Computed values

r²SCAN run on Bi2W4SeS7Cl6 [No. 143] finished: unit-cell volume (Z = 1) = 494.2 Å³
GGA-PBEsol run on Ta2ReTc [No. 225] finished: unit-cell volume (Z = 4) = 253.0 Å³
optB86b-vdW run on Hf3Bi2 [I4/mmm] finished: unit-cell volume = 242.3 Å³, number of formula units Z = 2
LDA run on MgCoIrSn [No. 216] finished: unit-cell volume = 229.2 Å³, number of atoms in the cell = 16
r2SCAN+D4 run on Mg2InPN4 [No. 31] finished: unit-cell volume = 188.8 Å³, number of atoms in the cell = 16, volume per atom = 11.80 Å³
GGA-PBEsol run on Ag2Te2Se [No. 12] finished: unit-cell volume = 252.3 Å³, number of formula units Z = 2
HSE06 run on MnP-type WP [Pnma] finished: unit-cell volume = 114.6 Å³, number of formula units Z = 4
GGA-PBEsol run on KBrCl2 [No. 166] finished: unit-cell volume (hexagonal axes, 12 atoms) = 333.5 Å³
WC run on zirconium mononitride [No. 194] finished: unit-cell volume = 47.68 Å³, number of formula units Z = 2
r²SCAN run on KMnFeS3 [C2221] finished: unit-cell volume (Z = 4) = 572.9 Å³
r²SCAN run on rock salt scandium phosphide finished: unit-cell volume (Z = 4) = 150.9 Å³, volume per atom = 18.87 Å³
MACE-MPA-0 (machine-learned potential) run on Ga3Al4P4As3 [No. 160] finished: unit-cell volume (hexagonal axes, 42 atoms) = 918.5 Å³
PET-OMat-S (machine-learned potential) run on Sr2FeSO6 [No. 225] finished: unit-cell volume (40 atoms) = 451.0 Å³
LAK run on LaTaO4 [P-4m2] finished: unit-cell volume (Z = 1) = 77.71 Å³
revPBE run on Li3NiCoMnO6 [No. 5] finished: unit-cell volume (Z = 2) = 211.4 Å³
SevenNet-0 (machine-learned potential) run on LiNaO2 [P4/mmm] finished: unit-cell volume (4 atoms) = 48.16 Å³